DFT results

formula  symmetry  functional  result
HfAl2Si  I4/mmm  DFT-PBEsol  unit-cell volume 128.7 Å³; number of formula units Z 2; volume per atom 16.09 Å³
VIrSi  Pnma  DFT-r2SCAN  unit-cell volume 168.5 Å³; number of formula units Z 4
HfCuSn  P63mc  DFT-r2SCAN  unit-cell volume (Z = 2) 109.8 Å³; volume per atom 18.31 Å³
NbAl5  P-3m1  DFT-PBEsol  unit-cell volume (Z = 2) 199.3 Å³; volume per atom 16.61 Å³
InGaSb2  Ima2  SevenNet-0 (machine-learned potential)  unit-cell volume 1065 Å³; number of formula units Z 8
K5NaO2Po  P4/mmm  DFT-r2SCAN  unit-cell volume 288.3 Å³; number of atoms in the cell 9
K2HfF4Cl2  C2/m  vdW-DF3-opt1  unit-cell volume 349.2 Å³; number of atoms in the cell 18
BeAl2C2  P-3m1  DFT (LDA)  unit-cell volume 48.11 Å³; number of formula units Z 1
Cu19O20  P-1  r2SCAN+U+rVV10  unit-cell volume (Z = 1) 406.8 Å³
RbCu4P3  R-3m  DFT-PBEsol  unit-cell volume (hexagonal axes, Z = 3) 417.7 Å³; volume per atom 17.40 Å³
HgZn5Se3S3  Pmm2  DFT-r2SCAN  unit-cell volume (Z = 1) 264.2 Å³
cubic ZrN  -  DFT-PBE  unit-cell volume 97.57 Å³; number of atoms in the cell 8
CaYAgS3  C2/m  DFT-PBEsol  unit-cell volume 509.1 Å³; number of atoms in the cell 24
Li2HfAs2  P-3m1  DFT-r2SCAN  unit-cell volume (5 atoms) 91.70 Å³; volume per atom 18.34 Å³
LiGdOSe  P4/nmm  DFT-r2SCAN  unit-cell volume 138.6 Å³; number of atoms in the cell 8
Ca3TaSb5  P63/mcm  DFT-r2SCAN  unit-cell volume (18 atoms) 480.8 Å³
HfZrGe2O8  Pmmm  DFT-PBE  unit-cell volume 138.2 Å³; number of formula units Z 1
NaYTe4  P4/nbm  DFT-r2SCAN  unit-cell volume (12 atoms) 375.5 Å³
CuBSSe  Cc  DFT-r2SCAN  unit-cell volume (16 atoms) 246.6 Å³
Ag5CuSn2  Pmm2  MACE-MPA-0 (machine-learned potential)  unit-cell volume (Z = 1) 149.1 Å³
TaMn5Al4  P4/mmm  MACE-MPA-0 (machine-learned potential)  unit-cell volume 133.9 Å³; number of atoms in the cell 10
Cs3AuGe4  Pmmn  DFT-PBEsol  unit-cell volume (Z = 2) 564.9 Å³
Sc5AlN6  Cmmm  PET-OMat-S (machine-learned potential)  unit-cell volume 266.9 Å³; number of atoms in the cell 24; volume per atom 11.12 Å³
In2Ga2AsSb3  P3m1  r2SCAN+D3(BJ)  unit-cell volume 239.9 Å³; number of formula units Z 1; volume per atom 29.99 Å³